First-principles data

Q: What does vdW-DF3-opt2 give for Au2CdZn in I4/mmm (remark: doubtful: it includes the strain energy of another functional's geometry)?
A: The energy relative to the P4/mmm structure is 47.82 meV/atom.